DFT-r2SCAN gives Nb₄Tc₄H (space group P4/mmm) a net spin moment of 0.00 μB per atom.
DFT-r2SCAN predicts that CoZnGa (space group Pmmm) has a volume-specific absorption cross-section σ_abs/V of a small sphere in H₂O (400–700 nm) of 19 μm²/μm³ and a volume-specific absorption cross-section σ_abs/V of a small sphere in H₂O (700–1350 nm) of 5.0 μm²/μm³.